anatase TiO2 in I4_1/amd, neutral O vacancy defect, O-rich limit | r²SCAN | unrelaxed defect formation energy: 5.68 eV | change in net magnetisation: 0.0 Bohr magnetons
Zr6CoGa2 in P-62m, neutral Zr vacancy, site 3f at 0.4 0 0, Zr-rich | r²SCAN | unrelaxed defect formation energy: 3.19 eV | change in net magnetisation: -0.5 Bohr magnetons
Ga2Al4O9 in P-3c1, neutral Al vacancy defect, 4d position, fractional coordinates 1/3, 2/3, 0.31, aluminum-rich environment | r²SCAN | unrelaxed defect formation energy: 14.23 eV | change in net magnetisation: 3 Bohr magnetons
LaPd5 in P6/mmm, neutral La vacancy defect, La-rich limit | r²SCAN | unrelaxed defect formation energy: 6.08 eV | change in net magnetisation: 0.0 Bohr magnetons
SrZn11 in I4_1/amd, neutral Sr vacancy defect, Sr-rich limit | r²SCAN | unrelaxed defect formation energy: 3.17 eV
YSc3O6 in Ia-3, neutral Sc vacancy, Sc-rich | r²SCAN | unrelaxed defect formation energy: 15.52 eV | change in net magnetisation: 1 Bohr magnetons
La2PdInO6 in P21/c, neutral O vacancy, site 4e at 0.25 0.69 0.45, O-rich | r²SCAN | unrelaxed defect formation energy: 3.99 eV | change in net magnetisation: 0.0 Bohr magnetons
LaOS in Cmce, neutral O vacancy defect, O-rich limit | r²SCAN | unrelaxed defect formation energy: 7.01 eV | change in net magnetisation: 0.0 Bohr magnetons
Nb4O5 in P4_2/nmc, neutral O vacancy defect, under O-rich growth conditions, 2a site at x = 0.75, y = 0.25, z = 0.75 | r²SCAN | unrelaxed defect formation energy: 4.61 eV | change in net magnetisation: 0.0 Bohr magnetons
β-quartz SiO2, neutral O vacancy defect, O-rich limit | r²SCAN | unrelaxed defect formation energy: 6.81 eV | change in net magnetisation: 0.0 Bohr magnetons
Fe5Ga in Cmmm, neutral Ga vacancy defect, Ga-rich limit | r²SCAN (remark: ends as Fe on Ga's site beside a vacancy of Fe) | unrelaxed defect formation energy: 2.69 eV | change in net magnetisation: -0.1 Bohr magnetons
Y10NiAl3 in P6_3/mmc, neutral Y vacancy defect, under Y-rich growth conditions, 2a site at x = 0, y = 0, z = 0 | r²SCAN | unrelaxed defect formation energy: 1.65 eV | change in net magnetisation: -2.6 Bohr magnetons
TaW3 in Cmcm, neutral W vacancy defect, 8g (0.25, 0.37, 0.25), tungsten-rich growth | r²SCAN | unrelaxed defect formation energy: 4.22 eV | change in net magnetisation: 0.0 Bohr magnetons
C14H13N5OZn in P-1, neutral H vacancy defect, Wyckoff 2i, x = 0.19, y = 0.44, z = 0.0, hydrogen-rich growth | r2SCAN+rVV10 | unrelaxed defect formation energy: 2.02 eV | change in net magnetisation: 1 Bohr magnetons
HfZr4N4 in I4/m, neutral N vacancy defect, N-rich limit | r²SCAN | unrelaxed defect formation energy: 3.98 eV | change in net magnetisation: 0.0 Bohr magnetons
AgZnPO4 in P2_1/c, neutral Ag vacancy defect, Ag-rich limit | r²SCAN | unrelaxed defect formation energy: 1.59 eV
CeMgNi4 in F-43m, neutral Ce vacancy defect, Ce-rich limit | r²SCAN (remark: ends as Mg on Ce's site beside a vacancy of Mg) | unrelaxed defect formation energy: 4.26 eV | change in net magnetisation: 0.0 Bohr magnetons